DFT results

B2 PdCu (Pm-3m) by r²SCAN => plasma energy ħω_p 5.86 eV, r.m.s. Fermi speed 5.34 ×10⁵ m/s, bulk resistivity × electron mean free path 9.78 ×10⁻¹⁶ Ω m²
tetragonal Al8Fe4Ti (I4/mmm, #139) by r²SCAN => plasma energy ħω_p 3.53 eV, r.m.s. Fermi speed 4.11 ×10⁵ m/s, bulk resistivity × electron mean free path 18.4 ×10⁻¹⁶ Ω m², minimum plasma energy ħω_p 2.71 eV, maximum Drude plasma frequency 3.88 eV, product of resistivity and electron mean free path along the most favourable axis 15.4 ×10⁻¹⁶ Ω m²